Simulation summary

## Cu2BeSnTe4 [I-4], p-type transport
r2SCAN + spin-orbit coupling results
remark: The undoped crystal's own electrons and holes change the coefficient by 10 μV/K or more up to 10¹⁸ per cm³ at 300 K, up to 10¹⁹ at 600 K and up to 10²⁰ at 900 K, and the second set's often at heavier doping and lower temperature too. Those values, of which some even have their sign reversed, hang on the gap, and on giving electrons and holes the same relaxation time. r2SCAN usually makes a gap too narrow. HSE06 gives these bands a gap of 0.57 eV
S at carrier concentration 1e+18 cm⁻³ and T = 300 K: 99 μV/K
S at carrier concentration 1e+19 cm⁻³ and T = 300 K: 222 μV/K
S at carrier concentration 1e+20 cm⁻³ and T = 300 K: 95 μV/K
S at carrier concentration 1e+21 cm⁻³ and T = 300 K: 35 μV/K

## beta-gallium(III) selenide, Ga-on-Se antisite defect (Ga(Se)), Wyckoff position 4a (0.13, 0.41, 0.36)
r2SCAN with HSE06 band edges results
remark: further charges may be stable
trap level E_t − E_v (3+/+): 0.15 eV
trap depth E_c − E_t (3+/+): 1.96 eV
trap level E_t − E_v (+/0): 1.26 eV
trap depth E_c − E_t (+/0): 0.85 eV
trap level E_t − E_v (0/-): 1.47 eV
trap depth E_c − E_t (0/-): 0.64 eV

## MgZn2Te3 [Cc]
r2SCAN+rVV10 results
hydrostatic pressure coefficient of the energy gap: 101 meV/GPa
calculated derivative of the band gap with respect to ln V: -4.75 eV
calculated slope of the minimum direct gap vs. ln(V/V_0): -4.75 eV
bulk modulus B: 47.1 GPa

## Ni2PdZn3 [P4/mmm]
DFT (r2SCAN) results
elastic constant C11: 239 GPa
elastic constant C12: 112 GPa
elastic constant C13: 155 GPa
elastic constant C33: 181 GPa
elastic constant C44: 107 GPa
elastic constant C66: 77.5 GPa

## Co5Ni4Pt4 [I4/m]
DFT (r2SCAN) results
remark: metallic, and in good metals electrons carry most of the heat
B/G: 2.41
longitudinal speed of sound: 5.08 km/s
transverse elastic wave velocity v_t: 2.63 km/s
average sound velocity: 2.94 km/s
Debye temperature: 379 K
glass limit of κ_lat: 1.1 W m-1 K-1

## K2Zn2Si8O19 [C2], at a temperature of 300 K
DFT (r2SCAN) results
third- to second-order force ratio F_3/F_2 in percent at classical thermal displacements: 13

## HfxZr1−xSiO4 (x = 0.375) [I4_1/amd], random solid solution
hybrid DFT (HSE06) results
calculated energy gap: 6.59 eV

## BaCu2SnS4 (CBTS) [C2]
r2SCAN + spin-orbit coupling results
remark: The undoped crystal's own electrons and holes change the coefficient by 10 μV/K or more up to 10¹⁸ per cm³ at 900 K, and the second set's often at heavier doping and lower temperature too. Those values hang on the gap, and on giving electrons and holes the same relaxation time. r2SCAN usually makes a gap too narrow. HSE06 gives these bands a gap of 2.13 eV
thermopower S (undoped, T = 900 K): -474 μV/K

## WMo6 [I4/mmm]
DFT-PBEsol results
remark: without LO-TO splitting
highest phonon wavenumber at q = 0 (without LO–TO splitting): 255 cm-1

## Sr2MgRh4Ga3 [P-4m2]
DFT (r2SCAN) results
mean atoms-in-molecules (AIM) basin volume for Sr: 18.0 Å³
mean atoms-in-molecules (AIM) basin volume for Mg: 6.5 Å³
mean atoms-in-molecules (AIM) basin volume for Rh: 25.1 Å³
mean atoms-in-molecules (AIM) basin volume for Ga: 16.7 Å³

## SrYAg [I4mm]
DFT (r2SCAN) results
remark: metallic, and in good metals electrons carry most of the heat
B/G: 1.83
longitudinal speed of sound: 3.51 km/s
transverse elastic wave velocity v_t: 1.98 km/s
average sound velocity: 2.20 km/s
Debye temperature: 206 K
glass limit of κ_lat: 0.41 W m-1 K-1

## CoAuS2 [R-3m], electrons in the conduction band
HSE06 + spin-orbit coupling results
maximum power factor divided by relaxation time at 300 K: 28 ×10¹⁰ W/(m K² s)
maximum power factor divided by relaxation time at 600 K: 88 ×10¹⁰ W/(m K² s)
maximum power factor divided by relaxation time at 900 K: 150 ×10¹⁰ W/(m K² s)

## Fm-3m NaCl(100) on P4/nmm LaOCl(001)
r2SCAN+rVV10 with HSE06 band edges results
valence band discontinuity ΔE_v (positive if higher in the film): -0.342 eV
conduction band discontinuity ΔE_c (positive if higher in the film): 0.741 eV

## orthorhombic CsS(101) covered by tetragonal Ba2Nb5O9(001)
r2SCAN+rVV10 results
remark: this method failed a lab check: work of separation
work of separation: 0.831 J/m²

## Yb3SbIBr2 [P4/mmm]
r2SCAN+rVV10 results
ε_2^inter(0.5 eV): 12
ε_2^inter(0.75 eV): 6.6
ε_2^inter(1 eV): 4.1
ε_2^inter(1.25 eV): 2.9
ε_2^inter(1.5 eV): 2.1
ε_2^inter(2 eV): 2.7

## NbS2Br2 [P-1], at a temperature of 600 K
r2SCAN+rVV10 results
κ-weighted median phonon group velocity for transport along the least conductive direction: 1.2 km/s
median lifetime of phonons carrying heat along the worst-conducting direction: 16 ps

## ZrAuZn4 [P6/mmm]
vdW-DF-C09 results
ΔE_f: -0.30 eV/atom

## Pt3MoSe2Te6 [P3m1]
DFT (LDA) results
atomic volume: 23.0 Å³/atom

## Nd5Fe2B6 [R-3m]
DFT (r2SCAN) results
average Nd Bader charge: 0.83 e
average Fe Bader charge: -0.29 e
average B Bader charge: -0.56 e

## IrV2S6 [P-1]
r2SCAN+rVV10 results
elastic constant C24: -10.9 GPa
elastic constant C25: 0.0 GPa
elastic constant C26: -0.8 GPa
elastic constant C34: -36.9 GPa
elastic constant C35: 0.4 GPa
elastic constant C36: 0.0 GPa

## Al4PAs3 [P-4m2]
r2SCAN-L results
atomic volume: 22.2 Å³/atom

## Ce2Ni2Sn [Immm]
DFT (r2SCAN) results
μ_0M_s: 0.22 T
spin polarization P at the Fermi energy: 76 %

## Ba5Zn5In [P-6m2]
DFT (r2SCAN) results
width of the hyperbolic frequency range: 0.00 eV
interband ε_2 averaged over 800–2500 nm: 32

## NaLaGa4S8 [Fddd], N at the S position (N(S)), Wyckoff site 32h, x = 0.0, y = 0.34, z = 0.5
r2SCAN with HSE06 band edges results
unpaired-electron count n_unp at a net charge of 0: 1
unpaired-electron count n_unp at a net charge of -1: 0.00

## Cu3NbTe3Se [R3m], p-type transport
r2SCAN + spin-orbit coupling results
remark: The undoped crystal's own electrons and holes change the coefficient by 10 μV/K or more up to 10¹⁸ per cm³ at 900 K, and the second set's often at heavier doping and lower temperature too. Those values hang on the gap, and on giving electrons and holes the same relaxation time. r2SCAN usually makes a gap too narrow. HSE06 gives these bands a gap of 1.40 eV
S at carrier concentration 1e+18 cm⁻³ and T = 300 K: 388 μV/K
S at carrier concentration 1e+19 cm⁻³ and T = 300 K: 198 μV/K
S at carrier concentration 1e+20 cm⁻³ and T = 300 K: 71 μV/K
S at carrier concentration 1e+21 cm⁻³ and T = 300 K: 48 μV/K

## SrLaAgSeS2 [Cmcm]
hybrid DFT (HSE06) results
clamped-ion dielectric permittivity ε(∞): 5.59
optical index n: 2.36
double refraction: 0.153
sub-gap reflectivity R: 0.164
optical polarizability: 22.4 Å³ per formula unit

## LaHCl2 [R3m], nanosheet, 3-layer
rVV10 results
energy of cleavage: 0.26 J/m²

## Li2MgGeO4 (lithium magnesium germanate) [Pmn2_1]
r2SCAN shifted to the HSE06 gap results
threshold energy for direct absorption of 1 per micrometer: 5.88 eV
calculated energy difference ΔE (absorption onset minus band gap): 0.03 eV
threshold energy for direct absorption of 10 per micrometer: 6.36 eV
direct absorption coefficient at 589 nm: 0.00 per μm
η_max of an ideal 0.5 μm thick solar cell (direct transitions only): 0.0 %

## ZrNiAl [P-62m]
DFT (r2SCAN) results
dω/dP of the highest-frequency phonon: 3.9 cm-1/GPa
Gruneisen parameter of the highest phonon mode: 1.70
minimum mode Grüneisen parameter for frequencies at or above 50 cm-1: 1.44
volumetric elastic modulus: 148 GPa

## MgSi(P1−xAsx)2 (x = 0.6335) [I-42d], random solid solution
DFT (r2SCAN) results
energy of mixing: 3.9 meV atom⁻¹
alloy interaction parameter: 0.034 eV per shared site
ρ: 3.15 g cm⁻³
departure of the cell volume from Vegard's law (positive if larger): -0.1 %

## NiVO2 [P21/m], double counting: fixed, bands: r2scan, kelvin: 600
r2SCAN+DMFT at 600 K with a fixed double counting, paramagnetic, with an assumed rate for phonons results
paramagnetic ρ_DMFT(600 K): 267 μΩ-cm

## SrGa4Te7 [Pmn2_1]
r2SCAN+rVV10 results
energy spacing of the two uppermost valence bands: 0.00 eV